DFT results

With optB86b-vdW, we obtain for Si2 Sn1 (space group P6/mmm) a cell volume V (Z = 1) of 60.79 Å³.